Calculations on Cs$_{2}$AgICl$_{6}$ (I4/mmm, tetragonal) with r²SCAN+rVV10 yield an E_above_hull of 59 meV per atom, a cohesive energy per atom of 2.66 eV atom⁻¹, a ρ$_{calc}$ of 3.64 g/cm3 and a formation energy E$_{f}$ calculated with spin–orbit coupling (SOC) of -1.261 eV atom⁻¹.
Calculations on chalcopyrite MgSnSb$_{2}$ with r²SCAN+rVV10 yield an E_above_hull of 23 meV per atom, a cohesive energy per atom of 2.91 eV atom⁻¹, a ρ$_{calc}$ of 4.68 g/cm3 and a formation energy E$_{f}$ calculated with spin–orbit coupling (SOC) of -0.190 eV atom⁻¹.
Calculations on K$_{3}$AcU$_{2}$Te$_{6}$ (C2/m, monoclinic) with r²SCAN+rVV10 yield an E_above_hull of 5 meV per atom, a cohesive energy per atom of 4.22 eV atom⁻¹, a ρ$_{calc}$ of 5.72 g/cm3 and a formation energy E$_{f}$ calculated with spin–orbit coupling (SOC) of -1.384 eV atom⁻¹.
With r²SCAN+rVV10, we obtain for Ra$_{2}$Ag$_{3}$CuSn$_{2}$S$_{8}$ (P1, triclinic) an E_above_hull of 13 meV per atom, a cohesive energy per atom of 3.94 eV atom⁻¹, a ρ$_{calc}$ of 5.45 g/cm3 and a formation energy E$_{f}$ calculated with spin–orbit coupling (SOC) of -0.904 eV atom⁻¹.
Calculations on Na$_{2}$Nb$_{2}$MoS$_{6}$ (R32, rhombohedral) with r2SCAN meta-GGA yield an E_above_hull of 0.0 meV per atom, a cohesive energy per atom of 4.83 eV atom⁻¹ and a ρ$_{calc}$ of 4.12 g/cm3.
With r2SCAN meta-GGA, we obtain for NaO$_{3}$ (Imm2, orthorhombic) an E_above_hull of 31 meV per atom, a cohesive energy per atom of 3.02 eV atom⁻¹ and a ρ$_{calc}$ of 2.28 g/cm3.
Calculations on Cs$_{2}$HgO$_{2}$ (I4/mmm, tetragonal) with r²SCAN+rVV10 yield an E_above_hull of 0.0 meV per atom, a cohesive energy per atom of 2.80 eV atom⁻¹, a ρ$_{calc}$ of 6.04 g/cm3 and a formation energy E$_{f}$ calculated with spin–orbit coupling (SOC) of -1.215 eV atom⁻¹.
With r²SCAN+U, we obtain for KCaCrO$_{4}$ (P2$_{1}$/m, monoclinic) an E_above_hull of 81 meV per atom and a ρ$_{calc}$ of 2.88 g/cm3.
With r²SCAN+U+rVV10, we obtain for BaV$_{2}$Cl$_{6}$ (P-31m, trigonal) an E_above_hull of 55 meV per atom and a ρ$_{calc}$ of 3.11 g/cm3.
With r2SCAN meta-GGA, we obtain for potassium ruthenium fluoride (K2RuF5) (C2/m) an E_above_hull of 48 meV per atom, a cohesive energy per atom of 4.06 eV atom⁻¹ and a ρ$_{calc}$ of 3.70 g/cm3.
With r2SCAN meta-GGA, we obtain for Bi$_{2}$O(SeO$_{4}$)$_{2}$ (P-1, triclinic) an E_above_hull of 0.0 meV per atom, a cohesive energy per atom of 3.69 eV atom⁻¹, a ρ$_{calc}$ of 6.18 g/cm3 and a formation energy E$_{f}$ calculated with spin–orbit coupling (SOC) of -0.906 eV atom⁻¹.
With r2SCAN meta-GGA, we obtain for K$_{4}$PaNb$_{3}$O$_{12}$ (Im-3m, cubic) an E_above_hull of 38 meV per atom, a cohesive energy per atom of 6.05 eV atom⁻¹, a ρ$_{calc}$ of 5.21 g/cm3 and a formation energy E$_{f}$ calculated with spin–orbit coupling (SOC) of -2.894 eV atom⁻¹.
With r²SCAN+rVV10, we obtain for C$_{6}$H$_{14}$CuO$_{8}$ (P2$_{1}$/c, monoclinic) an E_above_hull of 179 meV per atom, a cohesive energy per atom of 4.32 eV atom⁻¹ and a ρ$_{calc}$ of 1.99 g/cm3.
With r2SCAN meta-GGA, we obtain for LuZn$_{3}$GaO$_{6}$ (R3m, rhombohedral) an E_above_hull of 33 meV per atom, a cohesive energy per atom of 4.83 eV atom⁻¹ and a ρ$_{calc}$ of 6.78 g/cm3.
Calculations on Rb$_{4}$CuCd$_{3}$F$_{12}$ (I4/mmm, tetragonal) with r²SCAN+U yield an E_above_hull of 13 meV per atom and a ρ$_{calc}$ of 4.94 g/cm3.
With r²SCAN+rVV10, we obtain for C$_{7}$H$_{6}$BrN$_{5}$ (P-1, triclinic) an E_above_hull of 347 meV per atom, a cohesive energy per atom of 4.83 eV atom⁻¹ and a ρ$_{calc}$ of 1.91 g/cm3.
Calculations on Ca2Ta2VO8 (C2/c) with r²SCAN+U yield an E_above_hull of 95 meV per atom, a ρ$_{calc}$ of 6.44 g/cm3 and a formation energy E$_{f}$ calculated with spin–orbit coupling (SOC) of -3.129 eV atom⁻¹.
With r²SCAN+rVV10, we obtain for CsCaInSe$_{3}$ (Cmcm, orthorhombic) an E_above_hull of 48 meV per atom, a cohesive energy per atom of 3.79 eV atom⁻¹ and a ρ$_{calc}$ of 4.47 g/cm3.
With r²SCAN+rVV10, we obtain for Fr$_{2}$VTeSe$_{2}$ (C2/m, monoclinic) an E_above_hull of 23 meV per atom, a ρ$_{calc}$ of 5.36 g/cm3 and a formation energy E$_{f}$ calculated with spin–orbit coupling (SOC) of -1.125 eV atom⁻¹.
Calculations on AuNbF$_{10}$ (P-1, triclinic) with r²SCAN+rVV10 yield an E_above_hull of 0.0 meV per atom, a cohesive energy per atom of 3.79 eV atom⁻¹, a ρ$_{calc}$ of 4.63 g/cm3 and a formation energy E$_{f}$ calculated with spin–orbit coupling (SOC) of -2.189 eV atom⁻¹.
Calculations on AuInSe$_{2}$ (I-42m, tetragonal) with r²SCAN+rVV10 yield an E_above_hull of 16 meV per atom, a cohesive energy per atom of 3.39 eV atom⁻¹, a ρ$_{calc}$ of 7.04 g/cm3 and a formation energy E$_{f}$ calculated with spin–orbit coupling (SOC) of -0.417 eV atom⁻¹.
With r²SCAN+rVV10, we obtain for C11H12NO5P (P21) an E_above_hull of 305 meV per atom, a cohesive energy per atom of 4.88 eV atom⁻¹ and a ρ$_{calc}$ of 1.60 g/cm3.
With r2SCAN meta-GGA, we obtain for GaZr$_{2}$(PO$_{4}$)$_{3}$ (R-3c, rhombohedral) an E_above_hull of 44 meV per atom, a cohesive energy per atom of 6.03 eV atom⁻¹ and a ρ$_{calc}$ of 3.35 g/cm3.
Calculations on SrBiAuTe3 (P21/m) with r²SCAN+rVV10 yield an E_above_hull of 73 meV per atom, a cohesive energy per atom of 3.37 eV atom⁻¹, a ρ$_{calc}$ of 7.58 g/cm3 and a formation energy E$_{f}$ calculated with spin–orbit coupling (SOC) of -0.685 eV atom⁻¹.